Computed values

Compound; Symmetry; Theory; Result
W7Co6; R-3m; DFT-r2SCAN; "states at Fermi level with spin-orbit coupling 0.73 per eV per atom; cohesive energy with spin-orbit coupling 6.13 eV/atom"
trigonal Lu2SnCl2; P-3m1, #164; r2SCAN+rVV10; states at Fermi level with spin-orbit coupling 0.16 per eV per atom
cubic TiMnRuIr; F-43m, #216; DFT-r2SCAN; "states at Fermi level with spin-orbit coupling 0.82 per eV per atom; cohesive energy with spin-orbit coupling 5.72 eV/atom"
tetragonal SrAu4Ge3; P4/mmm, #123; DFT-r2SCAN; states at Fermi level with spin-orbit coupling 0.34 per eV per atom
hexagonal Pt2InSb; P-6m2, #187; DFT-r2SCAN; states at Fermi level with spin-orbit coupling 0.37 per eV per atom
monoclinic Hf2IrZn; P21/m, #11; DFT-r2SCAN; "states at Fermi level with spin-orbit coupling 0.42 per eV per atom; cohesive energy with spin-orbit coupling 5.68 eV/atom"
tetragonal Hf2Ni2Rh4B; I4/mmm, #139; DFT-r2SCAN; "states at Fermi level with spin-orbit coupling 0.54 per eV per atom; cohesive energy with spin-orbit coupling 6.19 eV/atom"
monoclinic Sc6SnSe3S2; C2/m, #12; DFT-r2SCAN; states at Fermi level with spin-orbit coupling 0.40 per eV per atom
Ta2NbRu; P4/mmm; DFT-r2SCAN; "states at Fermi level with spin-orbit coupling 0.41 per eV per atom; cohesive energy with spin-orbit coupling 7.18 eV/atom"
Ca6Al2Sb; Immm; DFT-r2SCAN; states at Fermi level with spin-orbit coupling 0.64 per eV per atom
orthorhombic Nb6W5Fe; Immm, #71; DFT-r2SCAN; "states at Fermi level with spin-orbit coupling 0.53 per eV per atom; cohesive energy with spin-orbit coupling 6.71 eV/atom"
cubic ZrRhPtIn; F-43m, #216; DFT-r2SCAN; states at Fermi level with spin-orbit coupling 0.57 per eV per atom
La5Ge2Te; I4/mcm; DFT-r2SCAN; states at Fermi level with spin-orbit coupling 0.71 per eV per atom
YSn5; Pmmn; DFT-r2SCAN; states at Fermi level with spin-orbit coupling 0.45 per eV per atom
cubic La3FeSn; Pm-3m, #221; DFT-r2SCAN; states at Fermi level with spin-orbit coupling 0.46 per eV per atom
hexagonal SrIrO3; P63/mmc, #194; DFT-r2SCAN; states at Fermi level with spin-orbit coupling 0.37 per eV per atom
tetragonal Ru2TaIn; P4/mmm, #123; DFT-r2SCAN; states at Fermi level with spin-orbit coupling 0.27 per eV per atom
rhombohedral Ca3Ni2PdPt6; R-3m, #166; DFT-r2SCAN; states at Fermi level with spin-orbit coupling 0.47 per eV per atom
monoclinic Pt2Bi3Te; P21, #4; r2SCAN+rVV10; states at Fermi level with spin-orbit coupling 0.43 per eV per atom
hexagonal Pt2ZrAl; P63/mmc, #194; DFT-r2SCAN; "states at Fermi level with spin-orbit coupling 0.53 per eV per atom; cohesive energy with spin-orbit coupling 6.09 eV/atom"
orthorhombic Fe2NiPt3; Cmmm, #65; DFT-r2SCAN; "states at Fermi level with spin-orbit coupling 0.69 per eV per atom; cohesive energy with spin-orbit coupling 5.16 eV/atom"
monoclinic TlSn2Cl6; C2/m, #12; r2SCAN+rVV10; states at Fermi level with spin-orbit coupling 0.14 per eV per atom
orthorhombic TaCoPd; Cmcm, #63; DFT-r2SCAN; states at Fermi level with spin-orbit coupling 0.45 per eV per atom
cubic LiPtBe4; F-43m, #216; DFT-r2SCAN; "states at Fermi level with spin-orbit coupling 0.30 per eV per atom; cohesive energy with spin-orbit coupling 4.10 eV/atom"